Task: estimate the r2SCAN+rVV10 result for C8H12ClNO6 (space group P-1).
Answer: unit cell volume 485.0 Å³ and number of atoms in the cell 56

Q: What does PBEsol give for NbTa2N3 (space group P6_3/mmc)?
A: The unit cell volume is 127.3 Å³ and the number of formula units Z is 2.